{"compound": "luzonite-type In3GaAs4", "space_group": "P-43m", "method": "PBEsol", "unit cell volume (8 atoms) [Å³]": 214.5}
{"compound": "BaSi4O9", "space_group": "P-6c2", "method": "HSE06", "unit cell volume [Å³]": 344.1, "number of atoms in the cell": 28, "volume per atom [Å³]": 12.29}
{"compound": "ScNiSn", "space_group": "P-62m", "method": "r2SCAN", "unit cell volume [Å³]": 157.9, "number of formula units Z": 3, "volume per atom [Å³]": 17.54}
{"compound": "SrSnO₃", "space_group": "Cmcm", "method": "rigid-ion Morse (force field)", "unit cell volume (20 atoms) [Å³]": 266.8, "volume per atom [Å³]": 13.34}
{"compound": "Pb₂CaB₆O₁₂", "space_group": "R3̄", "method": "PBEsol", "unit cell volume (hexagonal axes) [Å³]": 751.7, "number of formula units Z": 3, "volume per atom [Å³]": 11.93}
{"compound": "A15 Fe", "space_group": "Pm-3n", "method": "r2SCAN+rVV10", "unit cell volume (8 atoms) [Å³]": 94.94}
{"compound": "In₂SbBr", "space_group": "P6̄m2", "method": "rev-vdW-DF2", "unit cell volume (Z = 2) [Å³]": 325.2, "volume per atom [Å³]": 40.65}
{"compound": "Sc₄Ga₃BN₈", "space_group": "Pm", "method": "PBE", "unit cell volume (16 atoms) [Å³]": 197.9, "volume per atom [Å³]": 12.37}
{"compound": "Cs₂SiAs₂", "space_group": "Ibam", "method": "r2SCAN", "unit cell volume (20 atoms) [Å³]": 723.2}
{"compound": "ThMg2Si2", "space_group": "P4/mmm", "method": "r2SCAN", "unit cell volume (5 atoms) [Å³]": 103.5}
{"compound": "Pb₃SnGe₂P₆", "space_group": "P31m", "method": "LDA", "unit cell volume [Å³]": 324.5, "number of formula units Z": 1}
{"compound": "Sc₄TiTe₃", "space_group": "Pm3̄m", "method": "PBEsol", "unit cell volume (8 atoms) [Å³]": 193.3}
{"compound": "InAlN₂", "space_group": "Pmc2₁", "method": "PBEsol", "unit cell volume (8 atoms) [Å³]": 102.0}
{"compound": "TaS₂", "space_group": "R3̄m", "method": "r2SCAN+D3(BJ)", "unit cell volume (hexagonal axes) [Å³]": 177.5, "number of atoms in the cell": 9}
{"compound": "I", "space_group": "I4₁/amd", "method": "PBE", "unit cell volume (8 atoms) [Å³]": 354.9}
{"compound": "LiGa3", "space_group": "Pm-3m", "method": "rSCAN", "unit cell volume [Å³]": 63.99, "number of formula units Z": 1}
{"compound": "Pb₃MgTeSSe₂", "space_group": "C2/m", "method": "PBEsol", "unit cell volume [Å³]": 864.2, "number of formula units Z": 4}
{"compound": "antifluorite K₂Se", "space_group": "Fm3̄m", "method": "LDA", "unit cell volume (Z = 4) [Å³]": 413.8}
{"compound": "Ti₅Ru", "space_group": "P6₃/mmc", "method": "r2SCAN", "unit cell volume (12 atoms) [Å³]": 201.0}
{"compound": "Co2ReTe4", "space_group": "C2/m", "method": "r2SCAN+rVV10", "unit cell volume (14 atoms) [Å³]": 322.4}
{"compound": "ThMgPd2Ge2", "space_group": "P-3m1", "method": "r2SCAN", "unit cell volume (Z = 1) [Å³]": 113.3}
{"compound": "BaAg₄Sb₂", "space_group": "R3̄m", "method": "r2SCAN", "unit cell volume (hexagonal axes) [Å³]": 521.6, "number of atoms in the cell": 21}
{"compound": "RbCaSb", "space_group": "P4/nmm", "method": "LDA", "unit cell volume (Z = 2) [Å³]": 225.7}
{"compound": "PaFe₂B₆", "space_group": "Immm", "method": "r2SCAN", "unit cell volume [Å³]": 160.0, "number of formula units Z": 2, "volume per atom [Å³]": 8.890}
{"compound": "Sr₂PtCd₃Al₄", "space_group": "P4̄m2", "method": "HSE06", "unit cell volume (10 atoms) [Å³]": 231.2, "volume per atom [Å³]": 23.12}
{"compound": "Au₃AgCu₂", "space_group": "P4/mmm", "method": "HSE06", "unit cell volume (Z = 1) [Å³]": 94.45}
{"compound": "TaAu₂", "space_group": "P6/mmm", "method": "r2SCAN", "unit cell volume [Å³]": 51.30, "number of formula units Z": 1, "volume per atom [Å³]": 17.10}
{"compound": "Mg₄Pt₂GaSn", "space_group": "P6̄m2", "method": "SevenNet-0 (machine-learned potential)", "unit cell volume (8 atoms) [Å³]": 152.2}
{"compound": "Ba₃GeSn₂O₉", "space_group": "P3̄m1", "method": "r2SCAN", "unit cell volume [Å³]": 200.0, "number of atoms in the cell": 15, "volume per atom [Å³]": 13.33}
{"compound": "SrAu₄Sb₂", "space_group": "R3̄m", "method": "PET-MAD-S 1.6 (machine-learned potential)", "unit cell volume (hexagonal axes, Z = 3) [Å³]": 498.2}
{"compound": "Zn4S3Te", "space_group": "R3m", "method": "MACE-MPA-0 (machine-learned potential)", "unit cell volume (hexagonal axes, 24 atoms) [Å³]": 534.8}
{"compound": "CuInBr₄", "space_group": "P4̄2c", "method": "r2SCAN+rVV10", "unit cell volume [Å³]": 355.2, "number of atoms in the cell": 12}